With LDA, we obtain for CsNa2Sb in R-3m (remark: doubtful: it relaxed to a cell whose proportions differ from the given one's by over 8%) a unit cell volume (hexagonal axes, 12 atoms) of 402.9 Å³. Calculations on YAg in Pm-3m with r2SCAN yield a unit cell volume of 47.63 Å³, a number of atoms in the cell of 2 and a volume per atom of 23.81 Å³. With PBE, we obtain for hexagonal Li3Bi (lithium bismuthide) in P63/mmc, hexagonal a unit cell volume of 170.1 Å³ and a number of atoms in the cell of 8. Calculations on monoclinic Co3 Pt4 W2 in C2/m, monoclinic with PET-OMat-S (machine-learned potential) yield a unit cell volume of 251.7 Å³, a number of atoms in the cell of 18 and a volume per atom of 13.98 Å³.